DFT results

* wurtzite MgTe: LDA unit cell volume 129.3 Å³, number of formula units Z 2, volume per atom 32.34 Å³